Calculations on FeO5ScSr2 (space group No. 36) with r2SCAN+U yield an incompressibility of 110 GPa.
With HSE06 + spin-orbit coupling, we obtain for hole carriers in O8TiZr3 (space group No. 121) a S (300 K, doping 1e+18 cm⁻³) of 677 uV/K, a S (300 K, doping 1e+19 cm⁻³) of 480 uV/K, a S (300 K, doping 1e+20 cm⁻³) of 292 uV/K and a S (300 K, doping 1e+21 cm⁻³) of 148 uV/K.